DFT results

[the RPA on formation and cohesion (on r2SCAN's orbitals)] Fe3Co4Ge in P4/mmm: cohesive energy by the RPA = 4.31 eV per atom
[r2SCAN+rVV10] RbCrSnSe₄ in #6: elastic constant (C44) = 13.4 GPa, elastic constant (C55) = 7.1 GPa, elastic constant (C66) = 31.3 GPa, elastic constant (C15) = -0.3 GPa, elastic constant (C25) = -0.5 GPa, elastic constant (C35) = -0.4 GPa
[r2SCAN meta-GGA] Er₃Si₅ deposited on Si (001), with Cl segregated at the interface: interface energy = 0.51 J/m²
[r2SCAN meta-GGA] Ca₆Ga₂O in #14, (101̄) facet, Ca-terminated, with Ca and Ca beneath: tensile surface stress averaged over directions = 0.9 N/m
[r2SCAN with spin–orbit coupling] AgBiS₂ in #166 (remark: The undoped crystal's own electrons and holes change the coefficient by 10 μV/K or more up to 10¹⁹ per cm³ at 600 K and up to 10²⁰ at 900 K, and the second set's often at heavier doping and lower temperature too. Those values hang on the gap, and on giving electrons and holes the same relaxation time. r2SCAN usually makes a gap too narrow. HSE06 gives these bands a gap of 0.67 eV): undoped Seebeck coefficient with scattering by density of states (300 K) = -518 μV/K, undoped Seebeck coefficient with scattering by density of states (600 K) = -244 μV/K, undoped Seebeck coefficient with scattering by density of states (900 K) = -145 μV/K
[r2SCAN meta-GGA] La₂Pd₁₂Si₇ in #147: density = 8.57 g/cm³, energy above competing phases = 0 meV/atom, cohesive energy = 5.08 eV/atom, states at Fermi level = 0.33 per eV per atom
[HSE06 hybrid DFT] CaF₂ in #225, complex formed by a vacant F site and Na incorporated on the Ca sublattice: binding energy (positive if they attract) (Fermi level at the host's own trapped hole's level) = -0.06 eV, binding energy (positive if they attract) (Fermi level at mid-gap) = 0.70 eV, binding energy (positive if they attract) (Fermi level at the conduction band's bottom) = -0.66 eV, binding energy (positive if they attract) (between neutral defects) = 7.16 eV
[r2SCAN+rVV10] C14H11ErN2O11 in P-1: energy of formation = -0.82 eV/atom
[r2SCAN+SOC] Sc₂LiGa₃ in #156: density of states within about 0.2 eV of the Fermi level = 0.232 states/eV per atom
[r2SCAN meta-GGA] Sc₆NiTe₂ in #189: highest mode slope = 3.9 cm-1/GPa, highest mode Gruneisen parameter = 1.24, least Gruneisen parameter of modes from 50 cm-1 = 0.8, bulk modulus = 77 GPa
[GGA-PBEsol] Mn₅P₃ in #140: transverse speed of sound in a polycrystal = 2.988 km/s, elastic Debye temperature = 449.3 K
[r2SCAN+rVV10] TlMgBr₃ in #62: mean Bader basin volume (Tl) = 29.7 Å³, mean Bader basin volume (Mg) = 6.0 Å³, mean Bader basin volume (Br) = 35.0 Å³
[r2SCAN meta-GGA] L12 Ni3Pt in Pm-3m: net moment = 0.68 μB/atom; vs observed: saturation moment per atom = 0.38 μB (Cu3Au type (L1_2), ordered, annealed, ordered; extrapolated to 0 K)
[r2SCAN meta-GGA] Ca3LaRh2 in C2/m: interband ε2 (0.5 eV) = 66, interband ε2 (0.75 eV) = 42, interband ε2 (1 eV) = 29, interband ε2 (1.25 eV) = 21, interband ε2 (1.5 eV) = 20, interband ε2 (2 eV) = 15
[r2SCAN with spin–orbit coupling] LiSi in #88 (remark: The undoped crystal's own electrons and holes change the coefficient by 10 μV/K or more up to 10¹⁹ per cm³ at 300 K, up to 10²⁰ at 600 K and up to 10²⁰ at 900 K, and the second set's often at heavier doping and lower temperature too. Those values, of which some even have their sign reversed, hang on the gap, and on giving electrons and holes the same relaxation time. r2SCAN usually makes a gap too narrow. HSE06 gives these bands a gap of 0.23 eV): undoped carriers of each sign (300 K) = 4.1e+18 per cm³, undoped carriers of each sign (600 K) = 2.3e+19 per cm³, undoped carriers of each sign (900 K) = 6.4e+19 per cm³
[r2SCAN+rVV10] ilmenite-type CaSnO₃ (0001)/tetragonal K₂HgO₂ (001): work of separation = 0.969 J/m², shortest distance across = 2.28 Å, interface dipole = 0.399 eV